Calculated properties

Compound; Theory; Remark; Result
NbRu (101) (P4/mmm) grown on LaSF (001) (P4/nmm); r²SCAN+rVV10; this method failed a lab check: work of separation; work of separation 1.90 J/m²
Cmcm HfSi2(010) on I4mm BaSrTi2O6(110) [perovskite (100)]; r²SCAN+rVV10; this method failed a lab check: work of separation; work of separation 2.37 J/m²
Pnma TiSi(110) on P-6m2 WC(10-10); r²SCAN+rVV10; -; "work of separation 3.57 J/m²; shortest distance across 1.85 Å; contact potential -1.36 eV"
TiSb2 (101) (I4/mcm) grown on TbHg (110) (Pm-3m); r²SCAN+rVV10; -; "work of separation 2.10 J/m²; shortest distance across 2.82 Å; contact potential 0.74 eV"
ZrRu (100) (Pm-3m) grown on ZnTe (110) (F-43m); r²SCAN+rVV10; this method failed a lab check: work of separation; work of separation 2.14 J/m²
ZnAl2Te4 (100) (I-4) grown on ZnS (10-10) (P63mc) [4H polytype]; r²SCAN+rVV10; -; "work of separation 0.152 J/m²; shortest distance across 2.84 Å; interface dipole -0.528 eV"
ZnGeP2 (101) (I-42d) grown on GaAs (110) (F-43m); r²SCAN+rVV10; -; "work of separation 0.877 J/m²; shortest distance across 2.30 Å; interface dipole 0.407 eV"
Fm-3m TiN(100) on F-43m VFeSb(110), fit 2; r²SCAN+rVV10; this method failed a lab check: work of separation; work of separation 1.81 J/m²
ZrO2 (001) (P42/nmc) grown on CaSb2O6 (10-12) (P-31m); r²SCAN+rVV10; -; "work of separation 1.50 J/m²; shortest distance across 1.91 Å; interface dipole 0.364 eV"
Ti(0001) on YPO4(100) (zircon structure); r²SCAN+rVV10; this method failed its lab check; "work of separation 1.50 J/m²; work of adhesion (at most twice the metal's surface energy) 1.50 J/m²; contact angle 112 degrees"
PbTiO3 (100) (P4mm) grown on InSe (0001) (P63/mmc); r²SCAN+rVV10; -; "work of separation 0.349 J/m²; shortest distance across 2.97 Å; interface dipole 0.138 eV"
LaCuO3 (01-12) (R-3c) grown on As2Te3 (001) (C2/m); r²SCAN+rVV10; this method failed a lab check: work of separation; work of separation 1.89 J/m²
Ca (110) (Fm-3m) grown on Si2CN4 (100) (Aea2); r²SCAN+rVV10; this method failed a lab check: work of separation; work of separation 1.89 J/m²
Pmn21 AgCu2PS4(110) on R-3m Sr2NBr(10-11); r²SCAN+rVV10; -; "work of separation 0.732 J/m²; shortest distance across 1.86 Å; interface dipole 1.29 eV"
AlGaAs2 (112) (P-4m2) [zincblende (110)] grown on GdTaO4 (001) (P2/c); r²SCAN+rVV10; -; "work of separation 0.87 J/m²; shortest distance across 1.79 Å; interface dipole 0.74 eV"
YF3 (010)/Ag (001) interface; r²SCAN+rVV10; this method failed a lab check: a work of adhesion's change between two substrates; "work of separation 0.380 J/m²; work of adhesion (at most twice the metal's surface energy) 0.381 J/m²; contact angle 135 degrees"
Ni2Si (100) (Pnma) grown on Te (10-10) (P3121); r²SCAN+rVV10; this method failed a lab check: work of separation; work of separation 2.13 J/m²